Simulation summary

1. In5PSb4 (space group I-4): SCAN (remark: doubtful: it includes the strain energy of another functional's geometry) formation energy per atom -0.21 eV per atom
2. CaPt2O6 (space group P-31m): r2SCAN meta-GGA formation energy per atom -1.14 eV per atom
3. Cu4TaO4 (space group R-3m): r2SCAN meta-GGA formation energy per atom -1.15 eV per atom
4. alpha-VIr (space group Cmmm): RPA@r2SCAN formation energy per atom -0.59 eV per atom
5. WMoTe2Se2 (space group P-6m2): r2SCAN+rVV10 formation energy per atom -0.39 eV per atom
6. Ba2LaNbO6 (space group C2/m): WC formation energy per atom -3.10 eV per atom
7. Ga1.5Al0.5O3 (space group C2/m), random alloy: r2SCAN meta-GGA formation energy per atom -2.38 eV per atom
8. Mg6GeO8 (space group Fm-3m): HSE06 hybrid DFT formation energy per atom -2.61 eV per atom
9. Sr4BiAsN (space group Cmcm): r2SCAN+rVV10 formation energy per atom -1.07 eV per atom
10. Ba5SrAg2 (space group Immm): r2SCAN meta-GGA formation energy per atom -0.10 eV per atom
11. CoVI6 (space group C2/m): r2SCAN+U+rVV10 formation energy per atom -0.30 eV per atom
12. Hg2GeSiBi4 (space group I-4): mBEEF formation energy per atom 0.18 eV per atom
13. CaTiBr6 (space group R-3): SevenNet-l3i5 (machine-learned potential) formation energy per atom -1.54 eV per atom
14. InGaAl4N2P4 (space group Cm): PET-OMAD-S (machine-learned potential) formation energy per atom -0.55 eV per atom
15. Zn2Si2SbAs3 (space group C2): r2SCANh formation energy per atom -0.22 eV per atom
16. Ca2ScGaTe5 (space group Cmc2_1): r2SCAN+rVV10 formation energy per atom -1.31 eV per atom
17. Li3MgSc4Pt4 (space group P-1): r2SCAN meta-GGA formation energy per atom -0.92 eV per atom
18. Rb2PbS2 (space group P21/c): r2SCAN+rVV10 formation energy per atom -1.05 eV per atom
19. Nb2Be (space group I4/mcm): r2SCAN meta-GGA formation energy per atom -0.11 eV per atom
20. Ti3PtGa2 (space group P4/mmm): r2SCAN meta-GGA formation energy per atom -0.68 eV per atom
21. alpha-tungsten monoboride (space group I4_1/amd): GGA-PBE formation energy per atom -0.37 eV per atom; vs experiment: formation enthalpy -63 kJ/mol (α, tetragonal Bg α-MoB-type, 298 K)
22. Ag5Au5Al2 (space group C2/m): r2SCAN meta-GGA formation energy per atom -0.15 eV per atom
23. La9InAl2 (space group P4/mmm): r2SCAN meta-GGA formation energy per atom -0.28 eV per atom
24. Y2RuGa (space group P4/mmm): r2SCAN meta-GGA formation energy per atom -0.49 eV per atom
25. K4SeS5 (space group Cm): TM formation energy per atom -0.92 eV per atom
26. Sr2SnF8 (space group Cm): r2SCAN meta-GGA formation energy per atom -3.54 eV per atom
27. SbTe2Se6 (space group C2/m): r2SCAN+rVV10 formation energy per atom -0.06 eV per atom
28. TiCo4Sn (space group F-43m): r2SCAN meta-GGA formation energy per atom -0.12 eV per atom
29. barium hexaselenodiphosphate(IV) (space group P2_1/c): r2SCAN+rVV10 formation energy per atom -1.22 eV per atom
30. alpha-niobium subcarbide (space group Pnma): revTPSS formation energy per atom -0.58 eV per atom; vs experiment: Nb2C (β): formation enthalpy -195 kJ/mol (298.15 K)
31. LaGa2Al4 (space group Cmmm): PET-OMAD-S (machine-learned potential) formation energy per atom -0.24 eV per atom
32. Y2NiSnSe6 (space group Pnma): r2SCAN meta-GGA formation energy per atom -1.23 eV per atom